First-principles data

We ran r2SCAN+rVV10 on C12H16Br2MnN8 (No. 15) and found that its ΔE_hull is 218 meV atom⁻¹, its atomization energy per atom is 4.59 eV per atom and its D_calc is 1.96 g/cm^3. We ran r2SCAN+rVV10 on C16H28N6O16U2 (No. 2) and found that its ΔE_hull is 290 meV atom⁻¹, its atomization energy per atom is 4.71 eV per atom, its D_calc is 2.79 g/cm^3 and its ΔH_f (incl. SOC) is -0.669 eV per atom. When PdBrCl (P21/c) is calculated with r2SCAN+rVV10, the ΔE_hull is 13 meV atom⁻¹, the atomization energy per atom is 2.96 eV per atom and the D_calc is 5.04 g/cm^3. We ran r2SCAN+rVV10 on InGeTe3 (No. 162) and found that its ΔE_hull is 0.0 meV atom⁻¹, its atomization energy per atom is 3.11 eV per atom, its D_calc is 5.94 g/cm^3 and its ΔH_f (incl. SOC) is -0.262 eV per atom. When FeInVF6 (No. 5) is calculated with r2SCAN+U, the ΔE_hull is 59 meV atom⁻¹ and the D_calc is 3.73 g/cm^3. We ran r2SCAN+rVV10 on Rb2CdPH (No. 11) and found that its ΔE_hull is 36 meV atom⁻¹, its atomization energy per atom is 2.13 eV per atom and its D_calc is 3.67 g/cm^3. We ran r2SCAN+rVV10 on Tl3Mn2PaTe6 (No. 12) and found that its ΔE_hull is 0.0 meV atom⁻¹, its atomization energy per atom is 3.60 eV per atom, its D_calc is 7.57 g/cm^3 and its ΔH_f (incl. SOC) is -0.588 eV per atom. We ran r²SCAN on AgCuSc2O4 (No. 187) and found that its ΔE_hull is 59 meV atom⁻¹, its atomization energy per atom is 5.82 eV per atom and its D_calc is 5.10 g/cm^3.